DFT results

With r2SCAN meta-GGA, we obtain for Au3InSn (space group P2_1/m) a hull distance of 65 meV/atom, a cohesive energy of 3.29 eV per atom, an electronic density of states at the Fermi level N(E_F) of 0.35 per eV per atom, a γ_band of 4.10 mJ/(mol K²), a mass density of 12.83 g/cm3 and a formation enthalpy with spin-orbit coupling of -0.102 eV per atom.
Calculations on LaAg2Zn4 (space group I4/mmm) with r2SCAN meta-GGA yield a hull distance of 34 meV/atom, a cohesive energy of 2.47 eV per atom, an electronic density of states at the Fermi level N(E_F) of 0.30 per eV per atom, a γ_band of 4.97 mJ/(mol K²) and a mass density of 8.09 g/cm3.
With r2SCAN+rVV10, we obtain for Sc6BiSb2Te3 (space group C2/m) a hull distance of 36 meV/atom, a cohesive energy of 4.61 eV per atom, an electronic density of states at the Fermi level N(E_F) of 0.52 per eV per atom, a γ_band of 14.5 mJ/(mol K²), a mass density of 6.00 g/cm3 and a formation enthalpy with spin-orbit coupling of -1.189 eV per atom.
Calculations on Pd4Cu3Au (space group Pmma) with r2SCAN meta-GGA yield a hull distance of 36 meV/atom, a cohesive energy of 4.02 eV per atom, an electronic density of states at the Fermi level N(E_F) of 0.52 per eV per atom, a γ_band of 9.76 mJ/(mol K²), a mass density of 11.97 g/cm3 and a formation enthalpy with spin-orbit coupling of -0.090 eV per atom.
With r2SCAN meta-GGA, we obtain for Fe3NiAl4 (space group P2/m) a hull distance of 37 meV/atom, a cohesive energy of 4.45 eV per atom, an electronic density of states at the Fermi level N(E_F) of 0.39 per eV per atom, a γ_band of 7.36 mJ/(mol K²) and a mass density of 5.65 g/cm3.
With r2SCAN meta-GGA, we obtain for BaNi4As3 (space group P4/mmm) a hull distance of 53 meV/atom, a cohesive energy of 4.20 eV per atom, an electronic density of states at the Fermi level N(E_F) of 0.61 per eV per atom, a γ_band of 11.44 mJ/(mol K²) and a mass density of 7.10 g/cm3.
With r2SCAN+rVV10, we obtain for Rb2Zn5Sb4 (space group Cmcm) a hull distance of 0.0 meV/atom, a cohesive energy of 2.24 eV per atom, an electronic density of states at the Fermi level N(E_F) of 0.02 per eV per atom, a γ_band of 0.6 mJ/(mol K²), a mass density of 5.68 g/cm3 and a formation enthalpy with spin-orbit coupling of -0.301 eV per atom.
Calculations on Sr2Mg5Ag5 (space group Pmmm) with r2SCAN meta-GGA yield a hull distance of 22 meV/atom, a cohesive energy of 2.41 eV per atom, an electronic density of states at the Fermi level N(E_F) of 0.48 per eV per atom, a γ_band of 13.6 mJ/(mol K²) and a mass density of 4.92 g/cm3.